DFT results

We ran DFT (r2SCAN) on CoTaGe (space group F$\bar{4}$3m, no. 216) and found that its gap slope with pressure is 4.4 meV/GPa, its theoretical gap slope with log volume is -0.91 eV, its theoretical least direct gap slope with log volume is -0.91 eV and its hydrostatic bulk modulus is 206 GPa.
We ran HSE06 with spin–orbit coupling on electrons in IOF3 (space group P212121) and found that its Seebeck coefficient at 600 K (doping 1e+18 per cm³) is -563 μV/K, its Seebeck coefficient at 600 K (doping 1e+19 per cm³) is -366 μV/K and its Seebeck coefficient at 600 K (doping 1e+20 per cm³) is -181 μV/K.
We ran DFT-LDA on AuPt (space group Cmmm, no. 65) and found that its formation energy is 0.06 eV per atom.
We ran DFT (r2SCAN) on Ni$_2$LaAs$_2$ (space group P4/nmm, no. 129) and found that its nearest neighbours (Ni–As) is 2.38 Å and its nearest neighbours (La–Ni) is 3.15 Å.
When Ga$_2$ZnTeO$_6$ (space group C2/c, no. 15) is calculated with DFT (r2SCAN), the bulk modulus is 110 GPa.
When ZnY$_4$Te (space group Pnma, no. 62) is calculated with DFT (r2SCAN), the electrons per atom (filled shells, Y 4d) is 2.2, the band centre from the Fermi level (filled shells, Y 4d) is -1.39 eV, the electrons per atom (filled shells, Zn 3d) is 9.9, the band centre from the Fermi level (filled shells, Zn 3d) is -7.17 eV, the electrons per atom (filled shells, Te 5s) is 1.6 and the band centre from the Fermi level (filled shells, Te 5s) is -12.46 eV.
When ThIr2Ge2 (space group P4/nmm) is calculated with DFT (r2SCAN), the wavelength (dip in reflectance) is 550 nm and the reflectance (dip in reflectance) is 43 %.
We ran rev-vdW-DF2 on Mo$_2$W$_2$S$_2$Te$_5$Se (space group Cm, no. 8) (-1.5% (001) biaxial strain) and found that its hole mass (harmonic mean over directions) is 1.236 m_e, its energy relative to the unstrained cell is 6.006 meV/atom and its mean in-plane stress, positive in tension is -2.716 GPa.
When Ba3SrCa2Te6 (space group C2/m) is calculated with r2SCAN+rVV10, the vibrational free energy (50 K) is 17 meV/atom, the vibrational free energy (100 K) is 9 meV/atom, the vibrational free energy (200 K) is -21 meV/atom, the vibrational free energy (298 K) is -63 meV/atom, the vibrational free energy (600 K) is -236 meV/atom and the vibrational free energy (1000 K) is -527 meV/atom.
We ran HSE12s on Ga$_2$BaGe$_2$ (space group I4/mmm, no. 139) and found that its density of states within about 0.2 eV of the Fermi level is 0.297 states/eV per atom.
We ran hybrid DFT (HSE06) on a Pt substitutional on Al in AlTi$_2$C MAX phase (substitution level 1/8) and found that its substitution energy is -0.27 eV.
When benitoite-type TiBaGe$_3$O$_9$ is calculated with DFT (r2SCAN), the electron Frohlich coupling is 4.83, the electron polaron binding is 309 meV, the hole Frohlich coupling is 7.73 and the mean longitudinal polar phonon is 59 meV.
We ran mBEEF on OsTaLiSi (space group F$\bar{4}$3m, no. 216) and found that its formation energy is -0.49 eV per atom.
When BaGeF$_6$ (space group R$\bar{3}$, no. 148) is calculated with DFT (PBEsol) (remark: doubtful), the lowest optical phonon at the zone centre (negative if imaginary) is 83.82 cm⁻¹.
We ran hybrid DFT (HSE06) on PtIrGdCa (space group Amm2, no. 38) and found that its theoretical band gap is 0.00 eV.
We ran hybrid DFT (HSE06) on CdAg$_2$GeTe$_3$Se (space group P1, no. 1) and found that its theoretical least direct gap is 0.92 eV and its theoretical band gap with spin-orbit coupling is 0.73 eV.
When PtPd$_2$Sb (space group P4/mmm, no. 123) is calculated with DFT (r2SCAN), the states at Fermi level with spin-orbit coupling is 0.78 per eV per atom.
We ran hybrid DFT (HSE06) on Mg$_2$CeSi$_2$ (space group P4/mmm, no. 123) and found that its theoretical band gap is 0.00 eV.
When CdLu (space group R$\bar{3}$m, no. 166) is calculated with PET-OMat-S (machine-learned potential), the volume is 24.8 Å³ per atom.
We ran r2SCAN+rVV10 on KRbGeSe$_3$ (space group P$\bar{1}$, no. 2) and found that its electron effective mass is 1.20 electron masses.
When CsCl-type InRh (-1.5% (001) biaxial strain) is calculated with DFT (PBEsol), the density of states within about 0.2 eV of the Fermi level is 0.392 states/eV per atom, the mean Fermi velocity is 5.311 10⁵ m/s and the mean in-plane stress, positive in tension is 0.888 GPa.
When V$_5$CoO$_{12}$ (space group P1, no. 1) is calculated with r2SCAN+U, the mean on site force constant (Co) is 142 N/m, the mean on site force constant (V) is 601 N/m and the mean on site force constant (O) is 227 N/m.
When VCoMg$_{30}$O$_{32}$ (space group P4/mmm, no. 123) is calculated with r2SCAN+U, the electron effective mass is 12.00 electron masses.
When Ga$_3$P$_2$As (space group P3m1, no. 156) (+1.5% (0001) biaxial strain) is calculated with hybrid DFT (HSE06), the theoretical smallest direct gap is 1.952 eV.